First-principles data

## Sc₃Mg₃In₂ (Amm2)
r²SCAN results
density of states at the Fermi level: 0.44 per eV per atom

## Ba₂Zn₄Ga₃Sn (P-4m2)
r²SCAN results
density of states at the Fermi level: 0.41 per eV per atom